According to r²SCAN with HSE06 band edges, Sc_i in Sc4Ba3O9 [R-3m, No. 166] (remark: further charges may be stable) has an unpaired-spin count for q = +3 of 0.00, an unpaired-spin count for q = +2 of 1 and an unpaired-spin count for q = -1 of 0.00.
According to r²SCAN+rVV10, C8H18N3OP [P-1, No. 2] has a conduction-band effective mass of 1.70 m_0.
At the r²SCAN level, the random-alloy phase of V0.5W0.5 [Im-3m, No. 229] shows a mixing energy per atom (ΔE_mix) of -66.0 meV atom⁻¹, an Ω (regular solution model) of -0.264 eV per shared site, a density of 13.38 g/cm³ and a volume expansion relative to Vegard's rule of 0.2 %.
According to r²SCAN+rVV10, C8H12NNaO10 [P-1, No. 2] has a conduction-band effective mass of 6.80 m_0.
According to GW (G0W0@r²SCAN), Sr2Ca2BiSbO [I4mm] has a calculated E_g (direct) of 1.97 eV, a renormalisation factor Z at the valence-band maximum of 0.78, a CBM quasiparticle weight Z of 0.78, a bandgap calculated with spin–orbit coupling (SOC) of 1.43 eV and a calculated smallest direct gap including spin–orbit coupling (SOC) of 1.55 eV.
At the HSE level, N on Se's site in In2TeSe2 [I41md] shows a (-/0) defect level above the top of the valence band of 0.92 eV and a (-/0) defect level below the bottom of the conduction band of 1.28 eV.
At the r²SCAN level, Ga2MgGe2 [P-3m1, No. 164] shows a Ga 4s partial density of states at the Fermi level per eV per Ga atom of 0.13, a Ga 4p partial density of states at the Fermi level per eV per Ga atom of 0.092, a Ge 4s partial density of states at the Fermi level per eV per Ge atom of 0.045 and a Ge 4p partial density of states at the Fermi level per eV per Ge atom of 0.28.
According to r²SCAN, GaZn7Cu5 [Imm2, No. 44] has an intraband plasma frequency of 5.18 eV, a root-mean-square Fermi velocity of 8.93 ×10⁵ m/s, a figure of merit ρ_0λ of 18.0 ×10⁻¹⁶ Ω m², a lowest Drude plasma frequency of 4.67 eV, a max. plasma freq. of 5.84 eV and a ρλ along the most favorable axis of 15.0 ×10⁻¹⁶ Ω m².
According to r²SCAN, Ga2PtPd2Rh [Pmc21, No. 26] has a V_zz(Rh) of -2.94 ×10²¹ V/m² and a η_Q(Rh) of 0.41.
At the HSE level, Mn_Nb (6-fold site) in Nb3Si2 [P4/mbm, No. 127] (1 in 18) shows a substitutional energy of 1.53 eV.
According to r²SCAN+rVV10, tetragonal CoPt(001) on orthorhombic Bi2TeO5(100) (remark: this method failed a lab check: work of separation) has a separation work of 1.26 J/m².
At the r²SCAN+rVV10 level, HgEuNaSb [F-43m, No. 216] shows a VBM-referenced center of mass of the occupied Sb 5s partial DOS of -9.21 eV, a 5p orbital population per Sb atom (occupied states) of 4.0 and a VBM-referenced center of mass of the occupied Sb 5p partial DOS of -2.12 eV.